Calculated properties

crystal & symmetry & system & experiment & functional & remark & result \\
\hline
BTaO4 & I41/amd & - & - & PET-OMAD-S (machine-learned potential) & - & lowest q = 0 optical phonon frequency ν_opt (minus sign if imaginary) 153.8 1/cm; coefficient of linear expansion at 300 K averaged over the three principal axes 3.062 ppm/K; linear thermal expansivity normal to the c-axis at 300 K 3.292 ppm/K; linear expansion coefficient α∥c at 300 K 2.603 ppm/K; heat-capacity-weighted average of the mode Grüneisen parameters at 300 K 0.894; constant-pressure heat capacity at 300 K 91.02 J/(mol K) \\
Ta6Mo5Sn & Immm & - & - & r2SCAN & - & energy above the ground-state hull 22 meV/atom; crystal binding energy relative to isolated atoms 6.75 eV/atom; DOS at EF 0.58 per eV per atom; Sommerfeld parameter γ from the bare DOS at EF 16.6 mJ/(mol K²); density 13.62 g/cm3; formation enthalpy with spin-orbit coupling -0.161 eV/atom \\
TiNiCoAl & No. 216 & - & - & PBEsol+DMFT & - & electronic specific heat coefficient 13.604 mJ/(mol K²) \\
gamma′-trinickel aluminide (Ni3Al) & - & under biaxial strain of +1.6% in the (001) plane, other dimensions fixed & unstrained Ni3Al (Cu3Au type, Pm-3m): Sommerfeld coefficient 10.74 ×10⁻⁴ k_B/K per atom (zero field, fit with spin-fluctuation term, low-temperature heat capacity) & PBEsol+DMFT & - & electronic specific heat coefficient 22.956 mJ/(mol K²) \\
SiS & Cmc21 & - & - & r2SCAN+rVV10 & - & vibrational entropy at 50 K 5.2 J/(mol K); vibrational entropy at 100 K 15.2 J/(mol K); vibrational entropy at 200 K 33.6 J/(mol K); vibrational entropy at 298 K 48.2 J/(mol K); vibrational entropy at 600 K 79.2 J/(mol K); vibrational entropy at 1000 K 103.8 J/(mol K) \\
wolframite indium orthotantalate (InTaO4) & - & - & - & r2SCAN, quasi-harmonic to first order, at constant pressure, with the electrons' part, if any & - & r2SCAN isobaric heat capacity at 300 K 114.0 J/(mol K) \\
Cu2HfO4 & No. 88 & - & - & PET-OMat, harmonic, at constant volume, on a structure that the potential relaxed and DFT didn't & - & constant-volume heat capacity CV at 298 K (MLIP, harmonic approximation) 140.0 J/(mol K) \\
AgMo3O6(PO4)2 & No. 11 & - & - & r2SCAN+U & - & vibrational entropy at 50 K 40 J/(mol K); vibrational entropy at 100 K 116 J/(mol K); vibrational entropy at 200 K 264 J/(mol K); vibrational entropy at 298 K 388 J/(mol K); vibrational entropy at 600 K 664 J/(mol K); vibrational entropy at 1000 K 898 J/(mol K) \\
MgRhZn & Imma & - & - & r2SCAN & - & energy above the ground-state hull 8 meV/atom; crystal binding energy relative to isolated atoms 3.31 eV/atom; DOS at EF 0.36 per eV per atom; Sommerfeld parameter γ from the bare DOS at EF 2.55 mJ/(mol K²); density 6.84 g/cm3 \\
Zr3Au4Ga2 & No. 12 & - & - & r2SCAN & - & energy above the ground-state hull 43 meV/atom; crystal binding energy relative to isolated atoms 4.67 eV/atom; DOS at EF 0.41 per eV per atom; Sommerfeld parameter γ from the bare DOS at EF 8.73 mJ/(mol K²); density 12.18 g/cm3; formation enthalpy with spin-orbit coupling -0.656 eV/atom \\
Ti7Se12 & P-1 & - & - & r2SCAN & - & energy above the ground-state hull 7 meV/atom; crystal binding energy relative to isolated atoms 4.65 eV/atom; DOS at EF 0.40 per eV per atom; Sommerfeld parameter γ from the bare DOS at EF 17.9 mJ/(mol K²); density 5.21 g/cm3 \\
Y2ScRuGa3Ge2 & No. 38 & - & - & r2SCAN & - & energy above the ground-state hull 2 meV/atom; crystal binding energy relative to isolated atoms 4.67 eV/atom; DOS at EF 0.26 per eV per atom; Sommerfeld parameter γ from the bare DOS at EF 5.49 mJ/(mol K²); density 6.61 g/cm3 \\
Ba4In2Se2S5 & P4/mbm & - & - & r2SCAN+rVV10 & - & isochoric molar heat capacity at 50 K 131 J/(mol K); isochoric molar heat capacity at 100 K 228 J/(mol K); isochoric molar heat capacity at 200 K 290 J/(mol K); isochoric molar heat capacity at 298 K 308 J/(mol K); isochoric molar heat capacity at 600 K 320 J/(mol K); isochoric molar heat capacity at 1000 K 322 J/(mol K) \\
MgNiZn3 & No. 1 & - & - & r2SCAN & - & energy above the ground-state hull 70 meV/atom; crystal binding energy relative to isolated atoms 2.32 eV/atom; DOS at EF 0.28 per eV per atom; Sommerfeld parameter γ from the bare DOS at EF 3.30 mJ/(mol K²); density 6.52 g/cm3 \\
Zr4InBiN2 & No. 187 & - & - & r2SCAN & - & energy above the ground-state hull 106 meV/atom; crystal binding energy relative to isolated atoms 5.74 eV/atom; DOS at EF 0.59 per eV per atom; Sommerfeld parameter γ from the bare DOS at EF 11.20 mJ/(mol K²); density 8.34 g/cm3; formation enthalpy with spin-orbit coupling -1.106 eV/atom \\
TiAl5(010) slab & No. 12 & slab thickness = 8.5 Å & - & PBEsol+DMFT & - & electronic specific heat coefficient 6.948 mJ/(mol K²) \\
TiSn2S4Te2 & No. 8 & - & - & PBEsol+DMFT & - & electronic specific heat coefficient 5.274 mJ/(mol K²) \\
InGa3N4 & Cm & - & - & PBEsol & - & coefficient of linear expansion at 300 K averaged over the three principal axes 3.949 ppm/K; heat-capacity-weighted average of the mode Grüneisen parameters at 300 K 0.815; constant-pressure heat capacity at 300 K 147.44 J/(mol K); 298.15 K entropy 146.64 J/(mol K) \\
Sc3SbTe2 & No. 71 & - & - & r2SCAN+rVV10 & - & vibrational entropy at 50 K 29.4 J/(mol K); vibrational entropy at 100 K 86.4 J/(mol K); vibrational entropy at 200 K 172.2 J/(mol K); vibrational entropy at 298 K 228.0 J/(mol K); vibrational entropy at 600 K 330.6 J/(mol K); vibrational entropy at 1000 K 406.2 J/(mol K) \\
AlMoO3 & No. 11 & - & - & r2SCAN+U & - & isochoric molar heat capacity at 50 K 7.5 J/(mol K); isochoric molar heat capacity at 100 K 26.5 J/(mol K); isochoric molar heat capacity at 200 K 64.0 J/(mol K); isochoric molar heat capacity at 298 K 87.5 J/(mol K); isochoric molar heat capacity at 600 K 112.5 J/(mol K); isochoric molar heat capacity at 1000 K 120.0 J/(mol K) \\
Mg2Ag5Zn2 & No. 187 & - & - & r2SCAN & - & energy above the ground-state hull 29 meV/atom; crystal binding energy relative to isolated atoms 2.40 eV/atom; DOS at EF 0.27 per eV per atom; Sommerfeld parameter γ from the bare DOS at EF 5.76 mJ/(mol K²); density 7.83 g/cm3 \\
Na4Pt3 & P6/mmm & - & - & r2SCAN & - & energy above the ground-state hull 18 meV/atom; crystal binding energy relative to isolated atoms 3.31 eV/atom; DOS at EF 0.28 per eV per atom; Sommerfeld parameter γ from the bare DOS at EF 4.69 mJ/(mol K²); density 8.39 g/cm3; formation enthalpy with spin-orbit coupling -0.236 eV/atom \\
TiTaFeCo & F-43m & - & - & PBEsol+DMFT & - & electronic specific heat coefficient 25.408 mJ/(mol K²) \\
amorphous Si29Sn29In26Zn16 oxide & - & - & - & r2SCAN+rVV10 & a learned potential made the glass & S_vib at T = 300 K 2.30 k_B per atom; zero-point energy per atom 76.5 meV/atom \\
Nb3Pd & No. 223 & - & - & PET-OMAD-S (machine-learned potential) & - & coefficient of linear expansion at 300 K averaged over the three principal axes 7.842 ppm/K; heat-capacity-weighted average of the mode Grüneisen parameters at 300 K 1.764; constant-pressure heat capacity at 300 K 97.32 J/(mol K); 298.15 K entropy 147.68 J/(mol K) \\
MgTaCo6 & No. 123 & - & - & PBEsol+DMFT & - & electronic specific heat coefficient 75.328 mJ/(mol K²) \\
melt-quenched amorphous Hf–Ta–Zr–Pb–O (20.1 at.% Hf, 5.6 at.% Ta, 5.6 at.% Zr, 1.6 at.% Pb and 67.1 at.% O) & - & - & - & r2SCAN+rVV10 & a learned potential made the glass & S_vib at T = 300 K 2.48 k_B per atom; zero-point energy per atom 67.5 meV/atom \\
Sc3RuPt2 & No. 123 & - & - & PBEsol+DMFT & - & electronic specific heat coefficient 5.550 mJ/(mol K²) \\
NbNiGe & No. 62 & - & - & r2SCAN & - & vibrational entropy at 50 K 6.0 J/(mol K); vibrational entropy at 100 K 25.2 J/(mol K); vibrational entropy at 200 K 62.1 J/(mol K); vibrational entropy at 298 K 88.5 J/(mol K); vibrational entropy at 600 K 138.6 J/(mol K); vibrational entropy at 1000 K 176.4 J/(mol K) \\
AlTeS3 & No. 14 & - & - & r2SCAN+rVV10 & - & vibrational entropy at 50 K 23.0 J/(mol K); vibrational entropy at 100 K 57.5 J/(mol K); vibrational entropy at 200 K 114.0 J/(mol K); vibrational entropy at 298 K 155.5 J/(mol K); vibrational entropy at 600 K 237.0 J/(mol K); vibrational entropy at 1000 K 299.5 J/(mol K) \\
melt-quenched amorphous In–Ge–Sn–Zn–O (17.4 at.% In, 8.3 at.% Ge, 7.2 at.% Sn, 4.9 at.% Zn and 62.1 at.% O) & - & - & - & r2SCAN+rVV10 & a learned potential made the glass & S_vib at T = 300 K 2.51 k_B per atom; zero-point energy per atom 66.4 meV/atom \\
melt-quenched amorphous GeTeSe (atomic ratio Ge:Te:Se = 24:22:54) & - & - & - & r2SCAN+rVV10 & a learned potential made the glass & S_vib at T = 300 K 5.11 k_B per atom; zero-point energy per atom 25.8 meV/atom \\